Simulation summary

With rVV10, we obtain for PdSeO<sub>3</sub> in #12 a cell volume V of 305.9 Å³ and a number of atoms in the cell of 20.

Calculations on W<sub>2</sub>GeSi<sub>3</sub> in #38 with PET-MAD-S 1.6 (machine-learned potential) yield a volume of the unit cell of 165.1 Å³ and a number of formula units Z of 2.